First-principles data

The S-vacancy pair (S<sub>O</sub>–v<sub>O</sub>) in β-gallia (C2/m) was studied in HSE06 (remark: S_O–v_O(+6) may not be converged; the host may rearrange around S_O–v_O(+6); S_O(+4) may not be converged; the host may rearrange around S_O(+4)), where its E<sub>bind</sub> (Fermi level at the host's own trapped hole's level, isolated defects minus complex) equals -1.87 eV. Within HSE06, the Y-vacancy pair (Y<sub>La</sub>–v<sub>O</sub>) in hexagonal lanthanum(III) oxide (P-3m1) is found to have an E<sub>bind</sub> (Fermi level at the host's own trapped hole's level, isolated defects minus complex) of 0.25 eV, an E<sub>bind</sub> (Fermi energy at mid-gap, isolated defects minus complex) of 0.39 eV and an E<sub>bind</sub> (neutral pair from neutral constituents, isolated defects minus complex) of 0.12 eV. As on Si's site next to F on O's site in alpha-quartz SiO2 (P3221) was studied in HSE06 (remark: the host may rearrange around F_O(0)), where its E<sub>bind</sub> (neutral pair from neutral constituents, isolated defects minus complex) equals 5.28 eV. The vacancy-vacancy pair (v<sub>Hf</sub>–v<sub>O</sub>) in polar orthorhombic hafnium dioxide (Pca2<sub>1</sub>) was studied in HSE06 (remark: v_Hf(-4) may not be converged; v_Hf can rearrange into a lower defect), where its E<sub>bind</sub> ((v<sub>Hf</sub>–v<sub>O</sub>) (q = -2) from v<sub>Hf</sub> (q = -4) + v<sub>O</sub> (q = +2), isolated defects minus complex) equals 3.22 eV and its E<sub>bind</sub> ((v<sub>Hf</sub>–v<sub>O</sub>) (q = -3) from v<sub>Hf</sub> (q = -4) + v<sub>O</sub> (q = +1), isolated defects minus complex) equals 1.82 eV. Within HSE06, the Li-Na pair (Li<sub>Zn</sub>–Na<sub>Zn</sub>) in wurtzite zinc(II) oxide (P6<sub>3</sub>mc) (remark: Li_Zn probably holds its hole too weakly here; a level of Na_Zn may be missing) is found to have an E<sub>bind</sub> ((Li<sub>Zn</sub>–Na<sub>Zn</sub>) (q = -2) from Li<sub>Zn</sub> (q = -1) + Na<sub>Zn</sub> (q = -1), isolated defects minus complex) of -0.53 eV. Within HSE06, the Ga-N pair (Ga<sub>In</sub>–N<sub>O</sub>) in cubic indium sesquioxide (remark: the host may rearrange around Ga_In–N_O(+4)) is found to have an E<sub>bind</sub> ((Ga<sub>In</sub>–N<sub>O</sub>) (q = +4) from Ga<sub>In</sub> (q = 0) + N<sub>O</sub> (q = +4), isolated defects minus complex) of 0.55 eV. The P-Ta pair (P<sub>Se</sub>–Ta<sub>W</sub>) in 2H-tungsten diselenide (P6<sub>3</sub>/mmc) was studied in r2SCAN, where its E<sub>bind</sub> ((P<sub>Se</sub>–Ta<sub>W</sub>) (q = -1) from P<sub>Se</sub> (q = 0) + Ta<sub>W</sub> (q = -1), isolated defects minus complex) equals -0.19 eV and its E<sub>bind</sub> ((P<sub>Se</sub>–Ta<sub>W</sub>) (q = -2) from P<sub>Se</sub> (q = -1) + Ta<sub>W</sub> (q = -1), isolated defects minus complex) equals -0.63 eV. Within r2SCAN, the vacancy-H pair (v<sub>N</sub>–H<sub>i</sub>) in sinoite (disilicon dinitride oxide) (remark: v_N–H_i can rearrange into a lower defect; v_N can rearrange into a lower defect) is found to have an E<sub>bind</sub> ((v<sub>N</sub>–H<sub>i</sub>) (q = +2) from v<sub>N</sub> (q = +1) + H<sub>i</sub> (q = +1), isolated defects minus complex) of -0.16 eV and an E<sub>bind</sub> ((v<sub>N</sub>–H<sub>i</sub>) (q = -2) from v<sub>N</sub> (q = -1) + H<sub>i</sub> (q = -1), isolated defects minus complex) of 0.39 eV. The P-vacancy pair (P<sub>Si</sub>–v<sub>Si</sub>) in β-silicon nitride was studied in PBE0 (remark: the host may rearrange around P_Si–v_Si(0); P_Si–v_Si can rearrange into a lower defect; v_Si can rearrange into a lower defect), where its E<sub>bind</sub> ((P<sub>Si</sub>–v<sub>Si</sub>) (q = 0) from P<sub>Si</sub> (q = +1) + v<sub>Si</sub> (q = -1), isolated defects minus complex) equals 1.57 eV. Within HSE06, N on O's site next to N on O's site in rutile GeO2 (P42/mnm) is found to have an E<sub>bind</sub> (Fermi energy at mid-gap, isolated defects minus complex) of -0.01 eV, an E<sub>bind</sub> (Fermi energy at the conduction band edge, isolated defects minus complex) of -0.22 eV and an E<sub>bind</sub> (neutral pair from neutral constituents, isolated defects minus complex) of -0.01 eV. Within HSE06, the Mg-Mg pair (Mg<sub>C</sub>–Mg<sub>C</sub>) in cubic C (carbon) (Fd-3m) is found to have an E<sub>bind</sub> (Fermi energy at mid-gap, isolated defects minus complex) of 4.40 eV, an E<sub>bind</sub> (Fermi energy at the conduction band edge, isolated defects minus complex) of -0.37 eV and an E<sub>bind</sub> (neutral pair from neutral constituents, isolated defects minus complex) of 2.42 eV. The Mg-Si pair (Mg<sub>Hf</sub>–Si<sub>Hf</sub>) in ordered Hf<sub>0.5</sub>Zr<sub>0.5</sub>O<sub>2</sub> (Pc) (compositionally ordered alloy) was studied in r2SCAN (remark: some electrons of Mg_Hf–Si_Hf(-4) may be the host's own; Mg_Hf–Si_Hf(-4) may not be converged; some electrons of Si_Hf(-2) may be the host's own), where its E<sub>bind</sub> ((Mg<sub>Hf</sub>–Si<sub>Hf</sub>) (q = -4) from Mg<sub>Hf</sub> (q = -2) + Si<sub>Hf</sub> (q = -2), isolated defects minus complex) equals -0.05 eV. A vacancy of O next to a vacancy of O in cubic Sc2O3 (Ia-3) was studied in r2SCAN, where its E<sub>bind</sub> ((v<sub>O</sub>–v<sub>O</sub>) (q = +4) from v<sub>O</sub> (q = +2) + v<sub>O</sub> (q = +2), isolated defects minus complex) equals -0.77 eV, its E<sub>bind</sub> ((v<sub>O</sub>–v<sub>O</sub>) (q = +3) from v<sub>O</sub> (q = +1) + v<sub>O</sub> (q = +2), isolated defects minus complex) equals -0.35 eV, its E<sub>bind</sub> ((v<sub>O</sub>–v<sub>O</sub>) (q = +2) from v<sub>O</sub> (q = +1) + v<sub>O</sub> (q = +1), isolated defects minus complex) equals -0.16 eV, its E<sub>bind</sub> ((v<sub>O</sub>–v<sub>O</sub>) (q = +1) from v<sub>O</sub> (q = 0) + v<sub>O</sub> (q = +1), isolated defects minus complex) equals 0.37 eV, its E<sub>bind</sub> ((v<sub>O</sub>–v<sub>O</sub>) (q = 0) from v<sub>O</sub> (q = 0) + v<sub>O</sub> (q = 0), isolated defects minus complex) equals 0.20 eV and its E<sub>bind</sub> ((v<sub>O</sub>–v<sub>O</sub>) (q = -1) from v<sub>O</sub> (q = -1) + v<sub>O</sub> (q = 0), isolated defects minus complex) equals 0.39 eV. Within PBE0, the Sr-Y pair (Sr<sub>Zr</sub>–Y<sub>Zr</sub>) in monoclinic zirconium oxide (P2<sub>1</sub>/c) (remark: the host may rearrange around Sr_Zr–Y_Zr(0); the host may rearrange around Sr_Zr(0)) is found to have an E<sub>bind</sub> ((Sr<sub>Zr</sub>–Y<sub>Zr</sub>) (q = 0) from Sr<sub>Zr</sub> (q = 0) + Y<sub>Zr</sub> (q = 0), isolated defects minus complex) of 0.84 eV. O on N's site next to O on N's site in BN (F-43m) was studied in r2SCAN, where its E<sub>bind</sub> ((O<sub>N</sub>–O<sub>N</sub>) (q = +2) from O<sub>N</sub> (q = +1) + O<sub>N</sub> (q = +1), isolated defects minus complex) equals -0.74 eV and its E<sub>bind</sub> ((O<sub>N</sub>–O<sub>N</sub>) (q = 0) from O<sub>N</sub> (q = -1) + O<sub>N</sub> (q = +1), isolated defects minus complex) equals 1.93 eV. Within HSE06, the Nb-vacancy pair (Nb<sub>Sn</sub>–v<sub>Sn</sub>) in tetragonal rutile stannic oxide (remark: the host may rearrange around Nb_Sn–v_Sn(0); Nb_Sn–v_Sn can rearrange into a lower defect; v_Sn(0) can rearrange into a lower defect; the host may rearrange around v_Sn(0); v_Sn can rearrange into a lower defect) is found to have an E<sub>bind</sub> (Fermi energy at mid-gap, isolated defects minus complex) of 1.75 eV and an E<sub>bind</sub> (neutral pair from neutral constituents, isolated defects minus complex) of 3.17 eV. B on Ga's site next to Mn on Ga's site in wurtzite GaN (P63mc) was studied in HSE06, where its E<sub>bind</sub> ((B<sub>Ga</sub>–Mn<sub>Ga</sub>) (q = +2) from B<sub>Ga</sub> (q = 0) + Mn<sub>Ga</sub> (q = +2), isolated defects minus complex) equals 0.41 eV, its E<sub>bind</sub> ((B<sub>Ga</sub>–Mn<sub>Ga</sub>) (q = +1) from B<sub>Ga</sub> (q = 0) + Mn<sub>Ga</sub> (q = +1), isolated defects minus complex) equals 0.22 eV, its E<sub>bind</sub> ((B<sub>Ga</sub>–Mn<sub>Ga</sub>) (q = 0) from B<sub>Ga</sub> (q = 0) + Mn<sub>Ga</sub> (q = 0), isolated defects minus complex) equals 0.21 eV and its E<sub>bind</sub> ((B<sub>Ga</sub>–Mn<sub>Ga</sub>) (q = -1) from B<sub>Ga</sub> (q = 0) + Mn<sub>Ga</sub> (q = -1), isolated defects minus complex) equals 0.16 eV. A Ga substitutional on Si next to a vanadium substitutional on Si in 4H-silicon carbide was studied in HSE06, where its E<sub>bind</sub> ((Ga<sub>Si</sub>–V<sub>Si</sub>) (q = 0) from Ga<sub>Si</sub> (q = -1) + V<sub>Si</sub> (q = +1), isolated defects minus complex) equals 0.63 eV, its E<sub>bind</sub> ((Ga<sub>Si</sub>–V<sub>Si</sub>) (q = -1) from Ga<sub>Si</sub> (q = -1) + V<sub>Si</sub> (q = 0), isolated defects minus complex) equals 0.14 eV and its E<sub>bind</sub> ((Ga<sub>Si</sub>–V<sub>Si</sub>) (q = -2) from Ga<sub>Si</sub> (q = -1) + V<sub>Si</sub> (q = -1), isolated defects minus complex) equals -0.48 eV. The C-Zr pair (C<sub>N</sub>–Zr<sub>Al</sub>) in 2H-aluminum nitride was studied in r2SCAN, where its E<sub>bind</sub> ((C<sub>N</sub>–Zr<sub>Al</sub>) (q = +1) from C<sub>N</sub> (q = 0) + Zr<sub>Al</sub> (q = +1), isolated defects minus complex) equals 0.43 eV, its E<sub>bind</sub> ((C<sub>N</sub>–Zr<sub>Al</sub>) (q = 0) from C<sub>N</sub> (q = -1) + Zr<sub>Al</sub> (q = +1), isolated defects minus complex) equals 0.97 eV and its E<sub>bind</sub> ((C<sub>N</sub>–Zr<sub>Al</sub>) (q = -1) from C<sub>N</sub> (q = -1) + Zr<sub>Al</sub> (q = 0), isolated defects minus complex) equals 0.15 eV. Within HSE06, the Zn-Cu pair (Zn<sub>Al</sub>–Cu<sub>i</sub>) in alpha-aluminium oxide (remark: Zn_Al–Cu_i can rearrange into a lower defect) is found to have an E<sub>bind</sub> ((Zn<sub>Al</sub>–Cu<sub>i</sub>) (q = +1) from Zn<sub>Al</sub> (q = -1) + Cu<sub>i</sub> (q = +2), isolated defects minus complex) of 1.14 eV and an E<sub>bind</sub> ((Zn<sub>Al</sub>–Cu<sub>i</sub>) (q = 0) from Zn<sub>Al</sub> (q = -1) + Cu<sub>i</sub> (q = +1), isolated defects minus complex) of 0.76 eV. The Te-H pair (Te<sub>P</sub>–H<sub>i</sub>) in cubic gallium(III) phosphide was studied in HSE06, where its E<sub>bind</sub> ((Te<sub>P</sub>–H<sub>i</sub>) (q = 0) from Te<sub>P</sub> (q = +1) + H<sub>i</sub> (q = -1), isolated defects minus complex) equals 0.90 eV. The Ca-F pair (Ca<sub>Y</sub>–F<sub>O</sub>) in bixbyite yttrium(III) oxide was studied in HSE06 (remark: the host may rearrange around Ca_Y(+1)), where its E<sub>bind</sub> (Fermi level at the host's own trapped hole's level, isolated defects minus complex) equals 0.06 eV. The Hf-vacancy pair (Hf<sub>Al</sub>–v<sub>Al</sub>) in rhombohedral lanthanum aluminum oxide (R-3c) was studied in r2SCAN (remark: the host may rearrange around Hf_Al–v_Al(+1); a level of Hf_Al–v_Al may be missing), where its E<sub>bind</sub> ((Hf<sub>Al</sub>–v<sub>Al</sub>) (q = +1) from Hf<sub>Al</sub> (q = +1) + v<sub>Al</sub> (q = 0), isolated defects minus complex) equals -0.06 eV. The Na-vacancy pair (Na<sub>Mg</sub>–v<sub>O</sub>) in periclase (magnesia) was studied in r2SCAN, where its E<sub>bind</sub> ((Na<sub>Mg</sub>–v<sub>O</sub>) (q = +1) from Na<sub>Mg</sub> (q = -1) + v<sub>O</sub> (q = +2), isolated defects minus complex) equals 1.31 eV, its E<sub>bind</sub> ((Na<sub>Mg</sub>–v<sub>O</sub>) (q = 0) from Na<sub>Mg</sub> (q = -1) + v<sub>O</sub> (q = +1), isolated defects minus complex) equals 0.73 eV and its E<sub>bind</sub> ((Na<sub>Mg</sub>–v<sub>O</sub>) (q = -1) from Na<sub>Mg</sub> (q = -1) + v<sub>O</sub> (q = 0), isolated defects minus complex) equals 0.06 eV. The B-B pair (B<sub>Si</sub>–B<sub>Si</sub>) in hafnon (hafnium orthosilicate) was studied in PBE0, where its E<sub>bind</sub> ((B<sub>Si</sub>–B<sub>Si</sub>) (q = -2) from B<sub>Si</sub> (q = -1) + B<sub>Si</sub> (q = -1), isolated defects minus complex) equals -0.15 eV. The As-O pair (As<sub>Ge</sub>–O<sub>i</sub>) in diamond-cubic germanium was studied in HSE06, where its E<sub>bind</sub> (Fermi energy at the valence band edge, isolated defects minus complex) equals 0.16 eV, its E<sub>bind</sub> (Fermi energy at mid-gap, isolated defects minus complex) equals 0.16 eV, its E<sub>bind</sub> (Fermi energy at the conduction band edge, isolated defects minus complex) equals 0.16 eV and its E<sub>bind</sub> (neutral pair from neutral constituents, isolated defects minus complex) equals 0.16 eV. Within HSE06, the Al-P pair (Al<sub>Si</sub>–P<sub>Si</sub>) in silicon-I is found to have an E<sub>bind</sub> ((Al<sub>Si</sub>–P<sub>Si</sub>) (q = 0) from Al<sub>Si</sub> (q = -1) + P<sub>Si</sub> (q = +1), isolated defects minus complex) of 0.88 eV. Sn on In's site next to a vacancy of Ga in InGaZnO4 (P2/m) (an ordered alloy) was studied in r2SCAN (remark: the host may rearrange around Sn_In–v_Ga(+1); the host may rearrange around v_Ga(0); v_Ga can rearrange into a lower defect), where its E<sub>bind</sub> ((Sn<sub>In</sub>–v<sub>Ga</sub>) (q = +1) from Sn<sub>In</sub> (q = +1) + v<sub>Ga</sub> (q = 0), isolated defects minus complex) equals 0.19 eV.